DFT results

formula	symmetry	system	functional	remark	result
gamma-GeSe$_4$Sr$_2$	-	Sr vacancy defect, on the 4b lattice site at 0.25, 0.19, 0.45	r2SCAN+rVV10 with HSE06 band edges	further charges may be stable	transition level above valence band (+2/0) 0.54 eV; transition level below conduction band (+2/0) 2.16 eV; transition level above valence band (-1/-2) 0.99 eV; transition level below conduction band (-1/-2) 1.71 eV
Fe3Pt2Ga	Immm	-	r2SCAN meta-GGA	-	energy of formation -0.33 eV per atom